{"formula": "a-ZrLaNbYOx (Zr:La:Nb:Y = 36:26:23:15)", "xc": "r2SCAN+rVV10", "remark": "a learned potential made the glass", "constant-volume specific heat (harmonic approximation, 500 K) [kJ/(kg K)]": 0.488, "constant-volume specific heat (harmonic approximation, 600 K) [kJ/(kg K)]": 0.503}
{"formula": "Pd3CuAu2", "sg": "Cmmm", "xc": "r²SCAN", "color coordinate L*": 81, "CIELAB a*": 1, "CIELAB b*": 7, "chroma (C*ab)": 7}
{"formula": "Ti4LaSr3O12", "sg": "#38", "xc": "r2SCAN+U", "electronic DOS at the Fermi energy [per eV per atom]": 0.15}
{"formula": "Ba4LiGe2ON5", "sg": "#2", "case": "(111) face", "xc": "r²SCAN", "surface energy per unit area [J/m²]": 0.53}
{"formula": "CeSrGe2O7", "sg": "#5", "xc": "r2SCAN shifted to the HSE06 gap", "principal refractive index at 589 nm (axis inclined 7° to c)": 1.84, "principal refractive index at 589 nm (axis close to the bc-plane normal)": 1.88, "refractive index nb at 589 nm": 1.88}
{"formula": "PdK2RbF5", "sg": "#127", "case": "(101) face, terminated by F over F, RbPd (out of RbPdF) and F, from the bulk band edges", "xc": "r²SCAN", "surface ionization potential (IP) [eV]": 6.72}
{"formula": "potassium zirconate (K2ZrO3)", "sg": "#62", "case": "mobile holes (h⁺)", "xc": "HSE06 + spin-orbit coupling", "Seebeck coefficient at 900 K and a carrier concentration of 1e+18 cm⁻³ [μV K⁻¹]": 800, "Seebeck coefficient at 900 K and a carrier concentration of 1e+19 cm⁻³ [μV K⁻¹]": 602, "Seebeck coefficient at 900 K and a carrier concentration of 1e+20 cm⁻³ [μV K⁻¹]": 404, "Seebeck coefficient at 900 K and a carrier concentration of 1e+21 cm⁻³ [μV K⁻¹]": 210}
{"formula": "NiRuTeO6", "sg": "P-31c", "xc": "r2SCAN+U", "remark": "has imaginary modes", "min. phonon freq. (imag. as negative) [cm⁻¹]": -259}
{"formula": "cubic ThN(100)/hexagonal TaB2(0001) interface", "xc": "r2SCAN+rVV10", "ideal work of separation [J/m²]": 3.40, "shortest interfacial contact distance [Å]": 2.74, "V_CPD [eV]": -3.96}
{"formula": "NbTiO4", "sg": "#12", "xc": "r2SCAN+U", "compression modulus [GPa]": 166}
{"formula": "Co3FeLa2", "sg": "#63", "xc": "r²SCAN", "average volume per atom [Å3/atom]": 17.5}
{"formula": "Ti3RhS6", "sg": "#148", "xc": "r²SCAN", "density [g/cm³]": 4.22, "ΔE vs. competing phases [meV per atom]": -7, "cohesion energy [eV atom⁻¹]": 5.13, "D(EF) [per eV per atom]": 0.52}
{"formula": "trigonal V6C5", "xc": "PBEsol", "ρa(300 K) [μΩ cm]": 48, "electrical resistivity along the c axis at 300 K [μΩ cm]": 85}
{"formula": "Li4SrYb2P4", "sg": "Immm", "xc": "r²SCAN", "Sr quadrupolar coupling magnitude [MHz]": 39.0, "Sr NQR frequency ν_NQR (highest line) [MHz]": 6.35}
{"formula": "Pd3Ca4", "sg": "#166", "xc": "r²SCAN", "remark": "metallic, and in good metals electrons carry most of the heat", "bulk/shear modulus ratio": 2.24, "speed of longitudinal sound waves [km s⁻¹]": 3.98, "shear wave velocity [km s⁻¹]": 2.10, "vm [km s⁻¹]": 2.35, "Debye temperature [K]": 240, "minimum lattice thermal conductivity κ_min [W m⁻¹ K⁻¹]": 0.54}
{"formula": "InPd8Se2", "sg": "#8", "xc": "r²SCAN", "maximum ρλ over the transport axes [×10⁻¹⁶ Ω m²]": 25.5}
{"formula": "AuGe2", "sg": "Pnnm", "xc": "G0W0@r2SCAN", "G0W0 quasiparticle lifetime of electrons 2 eV above the Fermi level [fs]": 12.0, "G0W0 electron inelastic mean free path at 2 eV [nm]": 8.4, "G0W0 electron inelastic mean free path at 5 eV [nm]": 2.0, "hot-hole lifetime at 2 eV (G0W0) [fs]": 7.1, "hole λ_inel (2 eV, G₀W₀) [nm]": 5.7}
{"formula": "HgSb2F8", "sg": "#12", "xc": "r²SCAN", "ΔEf [eV atom⁻¹]": -2.22}
{"formula": "Pd3MnFe4", "sg": "#123", "xc": "r²SCAN", "density [g/cm³]": 9.126, "mean nearest-neighbour (NN) spacing [Å]": 2.657, "lattice parameter a [Å]": 2.714, "lattice parameter c [Å]": 14.76, "average nearest-neighbor distance at the 12-coordinate Mn site [Å]": 2.663}
{"formula": "ScPd3Cs2F12", "sg": "#166", "xc": "r²SCAN", "electron occupation of the 2p subshell per fluorine atom": 5.6, "normalized first moment of the occupied F 2p projected density of states about EF [eV]": -4.46}
{"formula": "Ca4AlSn3", "sg": "I4/mcm", "xc": "r²SCAN", "electron occupation of the 3p subshell per aluminum atom": 2.1, "normalized first moment of the occupied Al 3p projected density of states about EF [eV]": -4.23, "electron occupation of the 5s subshell per tin atom": 1.6, "normalized first moment of the occupied Sn 5s projected density of states about EF [eV]": -7.37, "electron occupation of the 5p subshell per tin atom": 3.9, "normalized first moment of the occupied Sn 5p projected density of states about EF [eV]": -2.07}
{"formula": "ferroelectric lithium tantalate", "case": "chlorine at the oxygen position (Cl_O)", "xc": "r2SCAN with HSE06 band edges", "remark": "further charges may be stable", "number of unpaired electrons per defect of charge +1": 0.00, "number of unpaired electrons per defect of charge 0": 1}
{"formula": "Pd4Pt5Zn4", "sg": "I4/m", "xc": "r²SCAN", "ΔEf [eV atom⁻¹]": -0.42}
{"formula": "Bi2CaO4", "sg": "#12", "case": "(010) face, 8.8 Å thick layer", "xc": "HSE06", "E_vac − E_CBM [eV]": 2.31}